DFT results

Q: What does r2SCAN give for Ni2SiP (space group Pmmn)?
A: The real dielectric function ε1(633 nm) is -3.6 and the imaginary permittivity ε″ at 633 nm is 14.

Task: estimate the r2SCAN+rVV10 shifted to the HSE06 gap result for CsCdPuTe3 (space group Cmcm).
Answer: na(589 nm) 2.80, refractive index along the b axis at 589 nm 2.46 and nc(589 nm) 2.76

Q: What does r2SCAN+rVV10 give for amorphous Zr92La8 oxide (remark: a learned potential made the glass)?
A: The harmonic cV at 500 K is 0.525 J/(g K) and the harmonic cV at 600 K is 0.542 J/(g K).

Q: What does r2SCAN give for the (001) surface of Sr3SiO (space group Pnma) (14.1 Å film)?
A: The specific surface energy is 0.64 J/m².

Q: What does PET-OMat-S (machine-learned potential) give for rhombohedral Ta2ZnC (space group R3m, no. 160)?
A: The formation enthalpy is -0.40 eV per atom.

Q: What does r2SCAN+U give for triclinic Mn5Ti(PO4)6 (space group P1, no. 1)?
A: The density is 3.38 g/cm3 and the energy relative to competing phases is 37 meV/atom.

Q: What does r2SCAN give for orthorhombic La2PdPtAl2 (space group Pmc21, no. 26)?
A: The small-sphere absorption in water over the 400–700 nm range is 18 μm²/μm³ and the small-sphere absorption in water over the 700–1350 nm range is 4.7 μm²/μm³.

Q: What does PBEsol give for tetragonal Y2Ni4AlSi3 (space group P-4m2, no. 115) ((001)-plane biaxial strain: +0.8%)?
A: The theoretical E_gap is 0.00 eV.

Q: What does r2SCAN give for monoclinic Li4CdN2 (space group C2/m, no. 12) ((0001)-plane biaxial strain: +1.2%)?
A: The harmonic average of the effective mass of holes over crystal directions is 1.211 m_e, the median energy of optical transitions is 4.043 eV, the total energy per atom referenced to zero strain is 0.910 meV/atom and the ⟨σ∥⟩ (tension positive) is 1.762 GPa.

Task: estimate the r2SCAN result for tetragonal Ti2MoB2(301) surface (space group P4/mbm, no. 127).
Answer: specific surface energy 3.11 J/m²

Task: estimate the HISS+SOC result for tetragonal InGaWO6(100) surface (space group P-421m, no. 113) (film thickness 9.4 Å).
Answer: theoretical min. direct gap 3.884 eV

Task: estimate the r2SCAN with HSE06 band edges result for the AlGaN2(0001)–Ta2Co interface (remark: this method failed its lab check).
Answer: electron injection barrier 0.75 eV and hole injection barrier 3.44 eV

Q: What does PBEsol+DMFT give for Rb2CrCl2Br2 (space group I4/mmm) (on the lattice of Rb2MgCl2Br2)?
A: The maximum long-time d-shell magnetic moment in the paramagnetic phase is 3.941 Bohr magnetons and the largest instantaneous d-shell magnetic moment is 4.002 Bohr magnetons.

Q: What does SG4 give for Ga4N2PAs (space group Pmm2) (remark: doubtful: it includes the strain energy of another functional's geometry)?
A: The formation enthalpy is 0.22 eV per atom.

Q: What does r2SCAN+rVV10 give for amorphous Hf65Sc35 oxide (remark: a learned potential made the glass)?
A: The Cahill-Watson-Pohl minimum thermal conductivity at T = 300 K is 0.94 W/(m K), the high-temperature minimum thermal conductivity (Cahill model) is 1.1 W/(m K), the longitudinal speed of sound is 5.03 km s⁻¹ and the transverse sound velocity is 2.55 km s⁻¹.

Q: What does r2SCAN give for triclinic Ca3Zr2Ta2O12 (space group P-1, no. 2)?
A: The magnetization M is 0.00 Bohr magnetons per atom.

Task: estimate the PBE0 result for a vacancy–C defect pair (VO–CO) in bixbyite In2O3 (remark: C_O–v_O(+6) may not be converged).
Answer: metastable (6+/7+) thermodynamic transition level above the valence band edge 1.12 eV

Task: estimate the r2SCAN result for orthorhombic SrOsO4 (space group Pbcm, no. 57).
Answer: ρλ figure of merit along the worst transport axis 234 ×10⁻¹⁶ Ω m²

Task: estimate the r2SCAN+rVV10 result for trigonal Rb2SnAs2S6 (space group P-3, no. 147).
Answer: average Rb Bader charge 0.83 e, average Sn Bader charge 1.68 e, average As Bader charge 0.82 e and average S Bader charge -0.83 e

Q: What does r2SCAN+rVV10 give for monoclinic Rb2NdYS4 (space group P2/m, no. 10)?
A: The valence-band separation Ev1 − Ev2 is 0.00 eV.

Task: estimate the PBEsol result for tetragonal Li2Cd2Ag (space group P4/m, no. 83) (periodic 1/1 multilayer).
Answer: atomic volume 17.0 Å³/atom

Task: estimate the r2SCAN+U result for tetragonal La3CeCu2O8 (space group P4mm, no. 99).
Answer: spin polarisation of the current -13 %

Task: estimate the PBEsol with spin–orbit coupling result for rhombohedral In3Te4 (space group R-3m, no. 166).
Answer: median phonon energy weighted by contribution to the resistivity at 77 K 6.4 meV

Task: estimate the r2SCAN result for rhombohedral Y2Mg17(01-12) surface (space group R-3m, no. 166) (top layer 3 Mg, then 3 Mg and Y).
Answer: work function 3.67 eV